DFT results

hybrid DFT (HSE06) run on rubidium copper silver selenide RbCuAg2Se2 (C2/m) finished: electron effective mass m* = 0.41 m₀
r²SCAN+U run on RaFeTeO6 (P312) finished: electron density-of-states effective mass = 1.5 m₀, NC (300 K) = 4.8e+19 cm^-3, ΔE to next CB (same spin) = 3.87 eV, energy offset to the CBM of the other spin channel = 1.32 eV, mh = 4.5 m₀, hole DOS mass mdh = 3.4 m₀
DFT (r2SCAN) run on iron cobalt aluminum germanide FeCoAlGe (F-43m) finished: modulus of rigidity = 108 GPa, modulus of elasticity = 268 GPa, Poisson's ratio ν = 0.24, theoretical density = 7.72 g/cc, bulk modulus (K) = 171 GPa, universal anisotropy factor AU = 0.15
r²SCAN+rVV10 run on tetragonal Si3Ge (110) [diamond structure (100)] deposited on cubic Ge (100), coincidence cell 2 (remark: not checked against measurements) finished: valence band offset Ev(Si3Ge) − Ev(Ge) = -0.56 eV, conduction band offset Ec(Si3Ge) − Ec(Ge) = -0.47 eV
WC run on LaTaN2O (Ima2) finished: electron effective mass m* = 0.37 m₀
r²SCAN+rVV10 run on thallium strontium yttrium chloride TlSr2YCl8 (P2/m) finished: electron density-of-states effective mass = 14 m₀, NC (300 K) = 1.3e+21 cm^-3, ΔE to next CB = 0.00 eV, mh = 1.4 m₀, hole DOS mass mdh = 2.7 m₀, effective density of states for holes at T = 300 K = 1.1e+20 cm^-3
DFT (r2SCAN) run on tantalum gallium aluminum boride Ta4GaAlB2 (P-6m2) finished: average Bader charge of Ta = 1.13 e, average Bader charge of Ga = -0.72 e, average Bader charge of Al = -0.24 e, average Bader charge of B = -1.78 e
r²SCAN+rVV10 run on P-4m2 AlInP2(112) [zincblende (110)] on P-4m2 AlGaAs2(112) [zincblende (110)], fit 2 finished: W_sep = 1.93 J m⁻², minimum film–substrate interatomic distance = 2.36 Å, interface dipole = -0.08 eV
DFT (r2SCAN) run on Hf2CoIr2CuGa2 (P-4m2) finished: density of states at the Fermi energy = 0.40 per eV per atom
DFT (r2SCAN) run on RuZn3 intermetallic (Pm-3m) finished: wavelength of the reflectance dip = 630 nm, R_min at the reflectivity dip = 33 %
DFT (PBEsol) run on HfTi3Nb4 intermetallic (P-4m2) finished: theoretical density = 8.19 g/cc, formation energy with respect to competing phases = 69 meV atom⁻¹, total density of states (TDOS) at EF = 1.96 per eV per atom
r²SCAN with spin–orbit coupling run on Sb2Se2S (R-3m), electrons in the conduction band (remark: The undoped crystal's own electrons and holes change the coefficient by 10 μV/K or more up to 10¹⁸ per cm³ at 300 K, up to 10¹⁹ at 600 K and up to 10¹⁹ at 900 K, and the second set's often at heavier doping and lower temperature too. Those values, of which some even have their sign reversed, hang on the gap, and on giving electrons and holes the same relaxation time. r2SCAN usually makes a gap too narrow. HSE06 gives these bands a gap of 0.18 eV) finished: 900 K Seebeck coefficient when doped to 1e+19 carriers per cubic centimeter = -84 μV/K, 900 K Seebeck coefficient when doped to 1e+20 carriers per cubic centimeter = -136 μV/K
r²SCAN+rVV10 run on NiPTe (P3m1) finished: lattice parameter a = 3.652 Å, c lattice constant = 4.691 Å, theoretical density = 6.658 g/cc, mean NN distance = 2.368 Å
DFT (r2SCAN) run on lanthanum palladium silicide La3PdSi2 (Pnma) finished: modulus of rigidity = 28.9 GPa, modulus of elasticity = 74.1 GPa, Poisson's ratio ν = 0.28, theoretical density = 5.94 g/cc, bulk modulus (K) = 54.8 GPa, universal anisotropy factor AU = 0.58
r²SCAN with spin–orbit coupling run on KIO2Cl2 (Cmcm) finished: valence-band spin splitting = 0.00 meV, k-linear spin-splitting coefficient of the valence band = 0.00 eV Å, SOC-induced conduction-band spin splitting = 0.00 meV, linear spin-splitting coefficient of the conduction band = 0.00 eV Å
r²SCAN+rVV10 run on La5Ge2Sb2 (Cmce) finished: second-order elastic constant C44 = 24.4 GPa, second-order elastic constant C55 = 31.3 GPa, second-order elastic constant C66 = 5.0 GPa